## hexagonal InAlSe₃ in P6₃/mmc, hexagonal
PBE+D3(BJ) results
unit cell volume (10 atoms): 243.5 Å³

## trigonal ReVS₃Te in P3m1, trigonal
SCAN+rVV10 results
unit cell volume (6 atoms): 118.1 Å³

## tetragonal Cs₂BrI in P4/mmm, tetragonal
revPBE results
unit cell volume: 206.1 Å³
number of atoms in the cell: 4
volume per atom: 51.52 Å³

## triclinic Co₂Sb₂O₅ in P-1, triclinic
r2SCAN+U+rVV10 results
unit cell volume: 1104 Å³
number of atoms in the cell: 72
volume per atom: 15.34 Å³